{"compound": "monoclinic GaSrF5", "space_group": "#15", "system": "hole-type charge carriers", "method": "r2SCAN + spin-orbit coupling", "remark": "The holes are so heavy that they may hop rather than move in bands, which the calculation assumes", "absolute Seebeck coefficient S(T = 900 K) at doping level N = 1e+18 cm⁻³ [μV K⁻¹]": 906, "absolute Seebeck coefficient S(T = 900 K) at doping level N = 1e+19 cm⁻³ [μV K⁻¹]": 708, "absolute Seebeck coefficient S(T = 900 K) at doping level N = 1e+20 cm⁻³ [μV K⁻¹]": 510, "absolute Seebeck coefficient S(T = 900 K) at doping level N = 1e+21 cm⁻³ [μV K⁻¹]": 311}
{"compound": "tetragonal AlCu2LaMg", "space_group": "#119", "method": "vdW-DF3-opt2", "volume per atom [Å³ per atom]": 19.5}
{"compound": "orthorhombic PtCa2O4", "space_group": "#55", "method": "r2SCAN + spin-orbit coupling", "remark": "The undoped crystal's own electrons and holes change the coefficient by 10 μV/K or more up to 10¹⁸ per cm³ at 900 K, and the second set's often at heavier doping and lower temperature too. Those values hang on the gap, and on giving electrons and holes the same relaxation time. r2SCAN usually makes a gap too narrow. HSE06 gives these bands a gap of 2.85 eV", "thermoelectric power of the undoped crystal at 900 K [μV K⁻¹]": -243}
{"compound": "Rb2CaF4", "space_group": "I4/mmm", "method": "DFT-r2SCAN", "hole effective mass mh* in the (001) plane [m_0]": 24, "m*h,∥c [m_0]": 9.8}
{"compound": "rhombohedral KDyS2(10-14)/orthorhombic CsO(011) interface", "method": "r2SCAN+rVV10 with HSE06 band edges", "remark": "4f levels left out", "barrier height for holes going from KDyS2 to CsO [eV]": -2.24, "barrier height for electrons going from CsO to KDyS2 [eV]": -2.30}
{"compound": "monoclinic CdMg2O3", "space_group": "#9", "method": "DFT-r2SCAN", "remark": "signs depend on the cell's orientation", "piezoelectric constant e31 [C/m2]": 0.41, "piezoelectric constant e32 [C/m2]": 0.46, "piezoelectric constant e33 [C/m2]": -0.92, "piezoelectric constant e35 [C/m2]": -0.03}
{"compound": "hexagonal MnHf3Sc3Sb2", "space_group": "#189", "method": "DFT-r2SCAN", "average manganese spin moment with its induced spin polarisation included [μ_B]": 2.39}
{"compound": "Mo3BN5", "space_group": "Cm", "method": "DFT-r2SCAN", "theoretical density [g/cm³]": 6.07, "decomposition energy (negative if stable) [meV per atom]": 82, "cohesive energy [eV/atom]": 5.89, "DOS at the Fermi level [per eV per atom]": 0.14}
{"compound": "ZnCoO(PO4)", "space_group": "P-1", "method": "r2SCAN+U", "second-order elastic constant C44 [GPa]": 66.7, "second-order elastic constant C55 [GPa]": 66.2, "second-order elastic constant C66 [GPa]": 53.8, "second-order elastic constant C14 [GPa]": 11.6, "second-order elastic constant C15 [GPa]": -12.1, "second-order elastic constant C16 [GPa]": -23.0}
{"compound": "monoclinic TiCs2F2Br4", "space_group": "#12", "method": "DFT-PBEsol", "threshold energy for strong absorption (10 per micrometer) [eV]": 1.942, "reflectivity R(λ = 589 nm) [%]": 16.39, "RI at 589 nm": 2.009, "extinction coefficient at 589 nm": 0.746, "RI at 193 nm": 1.772, "extinction coefficient at 193 nm": 0.415}
{"compound": "NASICON-type TlTi2P3O12", "system": "T = 300 K", "method": "DFT-r2SCAN", "LTC along the c-axis [W/mK]": 2.3}
{"compound": "pyrite-type GeN2(001)", "system": "7.0 Å slab", "method": "HISS", "theoretical Eg [eV]": 2.72}
{"compound": "monoclinic Ga4Co2Y3", "space_group": "#12", "method": "DFT-r2SCAN", "worst-axis resistivity scaling figure of merit ρ0 × λ [×10⁻¹⁶ Ω m²]": 45.8}
{"compound": "TiVC", "space_group": "I-42d", "method": "DFT-PBEsol", "theoretical Eg [eV]": 0.00}
{"compound": "CaCrP2O7", "space_group": "P-1", "method": "r2SCAN+U", "mean Bader atomic volume of calcium [Å3]": 12.1, "mean Bader atomic volume of chromium [Å3]": 12.5, "mean Bader atomic volume of phosphorus [Å3]": 2.8, "mean Bader atomic volume of oxygen [Å3]": 14.9}
{"compound": "tetragonal ordered Zr0.5Ti0.5Pt3", "space_group": "#123", "method": "DFT-r2SCAN", "absorption cross section per unit volume of a small sphere in water from 400 to 700 nm [μm²/μm³]": 6.6, "absorption cross section per unit volume of a small sphere in water from 700 to 1350 nm [μm²/μm³]": 2.1}
{"compound": "rhombohedral Al4In3P7", "space_group": "#160", "method": "DFT-HSE06", "remark": "without LO-TO splitting", "maximum zone-center phonon frequency (no LO-TO splitting) [cm^-1]": 475}
{"compound": "TiIrSb", "space_group": "P4/nmm", "method": "DFT-r2SCAN", "theoretical density [g/cm³]": 11.23, "cohesive energy [eV/atom]": 5.32, "DOS at the Fermi level [per eV per atom]": 0.221}
{"compound": "γ′-Cu3Al(001) on hexagonal C(0001)", "method": "r2SCAN+rVV10", "work of separation (WoS) [J/m^2]": 0.49, "shortest film–substrate distance [Å]": 3.03, "contact potential difference Φ(Cu3Al) − Φ(C) [eV]": 0.48}
{"compound": "KNa2SnF8", "space_group": "P2/m", "method": "DFT-r2SCAN", "K-site Vzz [×10²¹ V/m²]": -2.05, "K quadrupolar asymmetry parameter ηQ": 0.49, "magnitude of the K quadrupole coupling constant [MHz]": 2.99, "frequency of the uppermost K NQR line [MHz]": 1.56, "Na-site Vzz [×10²¹ V/m²]": 1.05, "Na quadrupolar asymmetry parameter ηQ": 0.14}
{"compound": "Y4MnS7", "space_group": "Cm", "method": "DFT-r2SCAN", "volume per atom [Å³ per atom]": 22.0}
{"compound": "Ca2Sc3GaTe8", "space_group": "Pm", "system": "on the lattice of Ca2Al3GaTe8", "method": "DFT-PBEsol", "lowest Γ-point phonon frequency excluding acoustic modes (imaginary reported as negative) [cm^-1]": -41.30}
{"compound": "ThSi2-type YSi2", "system": "isolated Sc solute atom", "method": "DFT-r2SCAN", "remark": "it replaces Y; with a chemical potential of -1.93 eV for the replaced atom", "heat of solution with respect to the pure elemental solute [eV]": -1.20}
{"compound": "triclinic W2CrTeO12", "space_group": "#1", "method": "r2SCAN shifted to the HSE06 gap", "n∞": 2.32, "high-frequency dielectric constant": 5.41, "RI at 589 nm": 2.45, "double refraction at long wavelengths": 0.167, "589 nm birefringence": 0.208, "Abbe's number": 13}
{"compound": "orthorhombic BiLa6S4", "space_group": "#63", "method": "r2SCAN+rVV10", "Bi-site Vzz [×10²¹ V/m²]": -25.4, "Bi quadrupolar asymmetry parameter ηQ": 0.16, "magnitude of the Bi quadrupole coupling constant [MHz]": 259, "frequency of the uppermost Bi NQR line [MHz]": 43.1}
{"compound": "TaMoSe4", "space_group": "P-6m2", "method": "r2SCAN+rVV10", "real part of the dielectric constant at a wavelength of 633 nm": 14, "Im(ε) at 633 nm": 5.5}
{"compound": "monoclinic Fe2BaAsN2", "space_group": "#11", "method": "DFT-r2SCAN", "net magnetization [μB per atom]": 0.00}
{"compound": "monoclinic CuHgSe2O6", "space_group": "#14", "method": "r2SCAN+U", "formation energy [eV/atom]": -0.84}
{"compound": "monoclinic CaAs2", "space_group": "#11", "method": "DFT-r2SCAN", "formation energy [eV/atom]": -0.87}
{"compound": "rhombohedral ordered Hg0.25Cd0.75Cl2", "space_group": "#166", "method": "r2SCAN+rVV10", "electron DOS mass mde [m_0]": 0.48, "Nc at 300 K [cm⁻³]": 8.5e+18, "energy difference between the first and second conduction bands [eV]": 1.20, "mh* [m_0]": 2.1, "mh* (DOS) [m_0]": 5.0, "Nv at 300 K [cm⁻³]": 2.8e+20}
{"compound": "HfTa14Nb", "space_group": "Cmmm", "method": "DFT-r2SCAN", "spectral width of the hyperbolic regime [eV]": 0.00, "mean imaginary part of the interband dielectric function from 800 to 2500 nm": 18}
{"compound": "tetragonal AgScF4", "space_group": "#123", "method": "rev-vdW-DF2", "electron effective mass [m_0]": 0.62}